DFT results

| Compound | Symmetry | Case | Theory | Remark | Work function [eV] |
|---|---|---|---|---|---|
| ScB4(110) surface | P4/mbm, tetragonal | terminated by B over 2 B | r²SCAN | - | 4.96 |
| CaCu5-type YNi5(10-10) surface | - | terminated by YNi over Ni | r²SCAN | - | 3.59 |
| PrRe4Si2 | Cmmm | (010) surface | GGA-PBEsol | - | 2.37 |
| Rh2BiSb(11-20) surface | P-6m2, hexagonal | - | r²SCAN+rVV10 | - | 4.72 |
| Co14Au(101) surface | P4_2/mnm, tetragonal | - | r²SCAN | - | 4.61 |
| PdAu2(10-11) surface | R-3m, rhombohedral | 8.6 Å thick layer | SG4 | - | 5.00 |
| CaCo2Si2(100) surface | I4/mmm, tetragonal | 11.5 Å thick layer | LDA | - | 4.32 |
| Zr2AlC | R-3m | (11-20) surface, 9.9 Å film | vdW-DF-cx | - | 3.21 |
| Mn3Pd5(110) surface | Cmmm, orthorhombic | - | r²SCAN | - | 4.18 |
| Sr2F5 | Ibam | (010) surface | r²SCAN | - | 8.33 |
| Sc2Ni2Sn(110) surface | P4/mbm, tetragonal | terminated by half a plane of Sc over 2 Sn | r²SCAN | - | 4.06 |
| spinel Sn3N4 | Fd-3m | (100) surface, ending in half a plane of Sn over 2 N | r²SCAN | - | 5.63 |
| MgY2Cu2(100) surface | P4/mbm, tetragonal | 11.4 Å thick layer | r²SCAN | - | 3.17 |
| Zr3ZnS(130) surface | Cmcm, orthorhombic | - | r²SCAN | - | 3.89 |
| Nb4GeSe8 | F-43m | (001) surface, 5.2 Å film | GGA-PBEsol | doubtful | 4.90 |
| Mn5Ga6(001) surface | Immm, orthorhombic | 11.8 Å thick layer | r²SCAN+rVV10 | - | 4.44 |